formula & space group & system & functional & remark & result & measured \\
\hline
AgPbPr(0001) surface & #186 & half a plane of Pr termination above Ag and, on the other side, half a plane of Pr termination above Pb & DFT-r2SCAN & - & averaged surface energy E$_{surf}$ 1.12 J m-2; average tensile surface stress (τ$_{11}$ + τ$_{22}$)/2 -0.1 N/m & - \\
BaO$_{7}$Sn$_{2}$Sr$_{2}$ & #136 & carriers: electrons & HSE06 with spin-orbit coupling where it matters, at 300 K & - & n-type DOS effective mass m$_{d}$* at the HSE06 level 0.38 m_0 & - \\
Pu$_{2}$Rb$_{2}$Se$_{6}$V & #12 & - & r2SCAN+rVV10 & - & magnetic polarization J 0.38 T & - \\
MgLa2SnO6 & R-3 & - & DFT-PBEsol & - & lowest zone-center optical phonon frequency (negative if imaginary) -51.26 cm^-1; ⟨ε$_{∞}$⟩ 4.637; n$_{avg}$ (long-wavelength limit, mean over directions) 2.153; signed birefringence (n$_{ε}$ − n$_{ω}$) -0.081 & - \\
BrCl$_{2}$Cs$_{3}$ & #164 & - & HSE06+BSE & - & electron–hole binding energy of the lowest direct excitonic state 1.006 eV; energy of the first bright exciton 4.665 eV; real part of the complex refractive index at 589 nm with excitonic effects 1.735 & - \\
B$_{2}$Ca$_{2}$InRh$_{5}$ & #127 & - & DFT-r2SCAN & - & mean Bader effective charge Q$_{B}$ of Ca 1.32 e; mean Bader effective charge Q$_{B}$ of Rh -0.58 e; mean Bader effective charge Q$_{B}$ of In 0.38 e; mean Bader effective charge Q$_{B}$ of B -0.05 e & - \\
CaF$_{6}$Sn & #148 & - & DFT-r2SCAN & - & rms thermal displacement of Ca atoms parallel to c at 298 K 0.118 Å; rms thermal displacement of Ca atoms normal to the c axis at 298 K 0.126 Å; rms thermal displacement of Sn atoms parallel to c at 298 K 0.111 Å; rms thermal displacement of Sn atoms normal to the c axis at 298 K 0.118 Å; rms thermal displacement of F atoms parallel to c at 298 K 0.176 Å; rms thermal displacement of F atoms normal to the c axis at 298 K 0.170 Å & - \\
B$_{2}$HfMn$_{4}$ & #65 & - & DFT-r2SCAN & - & theoretical band gap 0.00 eV & - \\
C$_{14}$H$_{12}$F$_{12}$I$_{2}$N$_{2}$ & #2 & - & SCAN+rVV10 & doubtful & electron effective mass m* 6.67 m_0 & - \\
chalcopyrite ZnSnN2 & I-42d & -1% uniaxial strain along [001] & PET-MAD-S 1.6 (machine-learned potential) & - & strain energy 0.453 meV atom⁻¹; uniaxial stress σ (positive in tension) -1.049 GPa & - \\
Bi$_{2}$SSb$_{2}$SeTe$_{4}$ & #8 & - & mTASK & - & electron effective mass m* 0.18 m_0 & - \\
Ba2Ag3Zn2 & Cmcm & - & DFT-r2SCAN & - & mean Bader effective charge Q$_{B}$ of Ba 1.22 e; mean Bader effective charge Q$_{B}$ of Ag -0.70 e; mean Bader effective charge Q$_{B}$ of Zn -0.18 e & - \\
Pt$_{3}$Si$_{4}$VY$_{2}$ & #115 & - & DFT-r2SCAN & - & stiffness matrix element C$_{11}$ 233 GPa; stiffness matrix element C$_{12}$ 96.1 GPa; stiffness matrix element C$_{13}$ 125 GPa; stiffness matrix element C$_{33}$ 233 GPa; stiffness matrix element C$_{44}$ 74.2 GPa; stiffness matrix element C$_{66}$ 62.8 GPa & - \\
Ga$_{3}$Ir$_{2}$Sr$_{3}$ & #63 & - & DFT-r2SCAN & - & interband ε$_{2}$ at 3 eV 8.8; interband ε$_{2}$ at 5 eV 4.2 & - \\
C$_{6}$CrK$_{3}$N$_{6}$ & #14 & - & r2SCAN shifted to the HSE06 gap & - & n(589 nm, E ⊥ ab) 1.62; RI at 589 nm (along b) 1.62; index of refraction along a at a wavelength of 589 nm 1.63 & refractive index = 1.5244 (at 589 nm, middle principal value) \\
C2H13NO12Se2U & P-1 & - & r2SCAN+rVV10 & - & mean Bader effective charge Q$_{B}$ of N -1.14 e; mean Bader effective charge Q$_{B}$ of H 0.39 e; mean Bader effective charge Q$_{B}$ of U 3.11 e; mean Bader effective charge Q$_{B}$ of C 0.15 e; mean Bader effective charge Q$_{B}$ of O -1.11 e; mean Bader effective charge Q$_{B}$ of Se 2.99 e & - \\